Calculated properties

Task: estimate the r2SCAN result for V₅Mo₂ [#139] (at 2.5 GPa) (remark: without LO-TO splitting).
Answer: highest phonon wavenumber at q = 0 (without LO–TO splitting) 297 cm^-1

Task: estimate the r2SCAN+rVV10 with HSE06 band edges result for the antimonene monolayer/iridium ditelluride interface (remark: this method failed a lab check: a barrier's change between two contacts, against spectra).
Answer: electron Schottky barrier 0.942 eV

Task: estimate the vdW-DF result for MgTe (magnesium telluride) [#166] (+1% uniaxial strain along [11-20]).
Answer: softest optical mode frequency at q = 0 (negative if unstable) 53.52 cm^-1

Task: estimate the r2SCAN result for Fe₀.₆₈Si₀.₁₆Zr₀.₁₆ metallic glass (remark: a learned potential made the glass).
Answer: density 6.97 g/cm^3

Q: What does r2SCAN+rVV10 give for a Mg₄Hg₁₁CrS₁₆(103) slab [#121] (remark: perhaps lowered by a distortion)?
A: The specific surface energy is 0.57 J m⁻².

Task: estimate the r2SCAN result for amorphous Ta48Te52 oxide (remark: a learned potential made the glass).
Answer: total dielectric constant (electronic + ionic) 23.402

Task: estimate the PBEsol result for SrCaOTe [P63mc].
Answer: elastic tensor component C13 33.51 GPa, elastic tensor component C33 76.62 GPa, elastic tensor component C44 23.90 GPa, ν_VRH 0.315, longitudinal wave velocity of the polycrystalline aggregate 4.041 km s⁻¹ and transverse sound velocity vt of the polycrystalline aggregate 2.102 km s⁻¹

Task: estimate the r2SCAN result for a GdGa₃(0001) slab [#194].
Answer: specific surface energy 1.18 J m⁻²

Q: What does r2SCAN give for AcSi₇P₁₀ [#1]?
A: The 6d-projected local density of states at the Fermi level per eV per actinium atom is 0.48, the 5f-projected local density of states at the Fermi level per eV per actinium atom is 0.057, the 3p-projected local density of states at the Fermi level per eV per silicon atom is 0.15 and the 3p-projected local density of states at the Fermi level per eV per phosphorus atom is 0.090.

Task: estimate the r2SCAN result for ScAlGe [#63].
Answer: avg. Bader charge (Sc) 1.48 e, avg. Bader charge (Al) 0.76 e and avg. Bader charge (Ge) -2.24 e

Task: estimate the r2SCAN result for a neutral Ag vacancy in ZrAg₂ [#139] (Ag-rich) (remark: Another defect let the crystal relax to a form that is 6 meV per atom lower, so the crystal may be unstable, though in a metal so small a gain may come from the sampling of k-points).
Answer: defect formation energy (no ionic relaxation) 1.34 eV and change in total magnetic moment 0.2 μB

Q: What does TM give for PrAuAl₃ [#107]?
A: The density of electronic states g(E) within roughly 0.2 eV on either side of the Fermi level is 0.665 states/eV per atom, the degree of spin polarisation around EF is 51.45 % and the largest single-site spin moment (m_max) is 2.010 μB.